First-principles data

compound & symmetry & theory & result \\
\hline
Cd5Se3Te2 & R3m, no. 160 & bond-order (force field) & unit cell volume (hexagonal axes) 899.2 Å³; number of formula units Z 3 \\
Pd9AgBi2 & P4/mmm, no. 123 & HSE06 & unit-cell volume 198.8 Å³; number of formula units Z 1 \\